Rb2PaTaO6 (Imma) / derived from HSE06, and from the study of self-trapping (r²SCAN, with the carrier's self-interaction removed), with any spin-orbit correction / calculated band gap (including any spin-orbit correction) minus the self-trapped electron level depth: 2.57 eV